## Mg3TeO6 (magnesium orthotellurate) [R3], H_i, at the defect's most favorable μ limit
r2SCAN with HSE06 band edges results
midgap formation energy: 0.45 eV

## Zn3BeSe4 [P-43m], V_Se, at the defect's most favorable μ limit
r2SCAN with HSE06 band edges results
midgap formation energy: 2.04 eV

## devitrite (Na2Ca3Si6O16), Si_i, at the defect's most favorable μ limit
r2SCAN with HSE06 band edges results
midgap formation energy: 1.11 eV

## K3B6O10Br [R3m], H_i, at the defect's most favorable μ limit
r2SCAN with HSE06 band edges results
remark: further charges may be stable
midgap formation energy: 2.17 eV